Simulation summary

With r2SCAN+rVV10, we obtain for NaSc(SO4)2 (P3) a magnetic moment per formula unit of 0.00 μB.